formula  symmetry  system  theory  remark  result  experiment
Zr2Ge  P-62m  neutral Zr vacancy, site 3g at 0.74 0 0.5, Zr-rich  DFT (r2SCAN)  -  formation energy E_f 2.95 eV  -
Y3RhGa3Sn2  P-62m, #189  -  DFT (r2SCAN)  -  elastic tensor component C11 115 GPa; elastic tensor component C12 48.7 GPa; elastic tensor component C13 48.3 GPa; elastic tensor component C33 160 GPa; elastic tensor component C44 70.4 GPa  -
Y2CoMnO6  P2_1/c, #14  -  r2SCAN+U  -  mass-specific isochoric heat capacity at 298 K 0.499 J g⁻¹ K⁻¹  -
hexagonal Al5C3N(0001) deposited on hexagonal WSe2(0001), lattice match 2  -  -  r2SCAN+rVV10  -  W_sep 0.395 J m⁻²; shortest film–substrate distance 3.23 angstrom; interface dipole potential -0.0650 eV  -
Mn2Fe3Al4  C2/m, #12  -  DFT (r2SCAN)  -  density 5.52 g/cc; energy relative to competing phases 80 meV atom⁻¹; E_coh 4.07 eV atom⁻¹; N(E_F) 0.49 per eV per atom  -
amorphous As18Se43S39  -  -  r2SCAN+rVV10  a learned potential made the glass  clamped-ion relative permittivity 6.45; static dielectric constant ε_0 8.18  -
rocksalt titanium(IV) carbide  Fm-3m, #225  uniaxial ε_[001] = +1.5%, ε_⊥ = 0  DFT (r2SCAN)  without LO-TO splitting  highest-frequency Γ mode without LO–TO splitting 505 cm^-1  -
LuCOB  Cm, #8  300 K  DFT (r2SCAN)  -  lattice contribution to the thermal conductivity 1.8 W/mK; C_V per unit volume 2.34 MJ/(m³ K)  -
RbLaPuBr6  P-31c, #163  -  r2SCAN+rVV10  -  splitting between the top valence band and the next same-spin band 0.00 eV  -
tetragonal AlInP2(100) [zincblende (110)] deposited on tetragonal CuGaSe2(110)  -  -  r2SCAN+rVV10 with HSE06 band edges  -  valence band discontinuity ΔE_v (positive if higher in AlInP2) -0.207 eV; conduction band discontinuity ΔE_c (positive if higher in AlInP2) 0.616 eV  -
Gd2MgO4  Cmce  -  DFT (r2SCAN)  -  net spin moment 0.00 μ_B/atom  -
CuAsO4  C2/m, #12  -  r2SCAN+rVV10  -  E_hull 129 meV atom⁻¹; E_coh 4.04 eV atom⁻¹; density 4.81 g/cc  -
Ba2RuAgN  P4/mmm, #123  99Ru Mössbauer effect  r2SCAN+rVV10  -  Ru Mössbauer shift δ (w.r.t. Ru metal) 0.08 mm/s; Ru quadrupole coupling constant -1.77 mm/s; electric field gradient V_zz at Ru -22.9 ×10²¹ V/m²; asymmetry parameter of the electric field gradient at Ru 0.00  -
InAl3PBi3  Pmm2, #25  -  DFT (r2SCAN)  -  formation energy per atom -0.12 eV atom⁻¹  -
chalcopyrite silver selenogallate  -  Ag vacancy  hybrid DFT (HSE06)  -  (−/0) acceptor level above the valence band 0.05 eV; (−/0) acceptor level below the conduction band 1.39 eV  -
Cd2Sn2S3Se  R3m  -  DFT (PBEsol)  -  lowest optical phonon frequency at Γ (imaginary shown as negative) 54.14 cm^-1  -
Fe3SeS2  P-62m, #189  double counting: fixed, bands: pbesol, kelvin: 600  PBEsol+DMFT at 600 K with a fixed double counting  -  spectral weight on magnetic ions normalised to the total at the poorer edge of the DMFT energy gap, assigned 0 if there is no gap or a broad band sets it 0.00 %; DMFT average long-lived local moment per Fe atom 2.48 μB  -
Sr2Au4Zn5  Fmmm, #69  -  DFT (r2SCAN)  -  Fermi-level DOS including spin-orbit effects 0.43 per eV per atom  -
double perovskite Mn2FeSbO6  -  -  r2SCAN+U  -  density 5.88 g/cc; energy relative to competing phases 40 meV atom⁻¹  Mn2FeSbO6 (ilmenite type, R-3): density = 5.63 g/cm³
Y5Zn2Bi  I4/mcm, #140  -  r2SCAN+rVV10  -  net spin moment 0.00 μ_B/atom  -
LuZrGe4  Pm, #6  -  rev-vdW-DF2  -  D(E) averaged from about 0.2 eV below to about 0.2 eV above E_F 0.293 states/eV per atom  -
UNi2In  Fm-3m  -  r2SCAN+rVV10  -  cell volume per atom 16.3 Å^3/atom  -
Ti2NbTl (001)  Cmcm, #63  -  DFT (r2SCAN)  -  E_vac − E_F 4.29 eV  -
C11H9Cl2N3O4  P-1, #2  -  r2SCAN+rVV10  -  N 2p orbital occupancy per atom 3.5; mean energy of the filled nitrogen 2p states measured from the valence band edge -5.73 eV; Cl 3p orbital occupancy per atom 5.1; mean energy of the filled chlorine 3p states measured from the valence band edge -3.65 eV  -
Cr5B4  P-4m2, #115  -  DFT (r2SCAN)  the magnetic order is undecided  maximum local magnetic moment 2.32 μB; J_s 0.00 T; absolute spin polarisation at the Fermi level 0.00 %  -
Fe2NiPdN  P4/mmm, #123  -  r2SCAN + spin-orbit coupling  -  local orbital moment on N for spin quantisation along the a axis 0.002 μB  -
Cs2ThBr2I4  C2/m, #12  -  DFT (r2SCAN)  -  formation energy per atom -1.95 eV atom⁻¹  -
Sr2MgWN4  Pmmn, #59  mobile holes (h⁺)  HSE06 + spin-orbit coupling  -  Seebeck coefficient (1e+18 cm⁻³ doping, 900 K) 806 μV K⁻¹; Seebeck coefficient (1e+19 cm⁻³ doping, 900 K) 608 μV K⁻¹; Seebeck coefficient (1e+20 cm⁻³ doping, 900 K) 410 μV K⁻¹; Seebeck coefficient (1e+21 cm⁻³ doping, 900 K) 219 μV K⁻¹  -
Ti5Se3S  Cm, #8  -  DFT-LDA  -  D(E) averaged from about 0.2 eV below to about 0.2 eV above E_F 0.758 states/eV per atom  -
K2Tl3InCl6  C2/m, #12  -  r2SCAN+rVV10  -  calculated band gap E_g 2.54 eV  -
Zn3PI3  Pm  -  DFT (PBEsol)  -  average electron effective mass 0.17 m0  -
Nb5N6  P63/mcm  dilute Si solute  DFT (r2SCAN)  it replaces Nb  dissolution enthalpy under solute-saturated conditions 2.12 eV; volume difference relative to the pure host -5.4 Å³ per solute atom  -